Simulation summary

Q: What does DFT-r2SCAN give for the inner-shell 1s electrons of O atoms in Ca6MoO8 [I4/mmm, tetragonal] (reference: IrO2, in space group 136)?
A: The core-level binding energy shift due to initial-state effects is -1.43 eV.

Task: estimate the DFT-r2SCAN result for the inner-shell 3d electrons of Ba atoms in Ba2O4V [P21/c, monoclinic] (reference: barium, in space group 229).
Answer: core-level binding energy shift due to initial-state effects -1.17 eV and core-hole screening contribution to the binding energy shift 1.71 eV